DFT results

Formula  Symmetry  Case  Theory  Remark  Mean lattice thermal conductivity in r2SCAN+U at 300 K [W/(m K)]  Lattice thermal conductivity in its worst direction at 300 K by the Boltzmann equation in r2SCAN+U [W/(m K)]  Ratio of the best direction's lattice thermal conductivity to the worst's at 300 K by the Boltzmann equation in r2SCAN+U
V2SiO4  Fd-3m  temperature: 300  Boltzmann equation in r2SCAN+U  without scattering by spins  35.9  35.87  1.00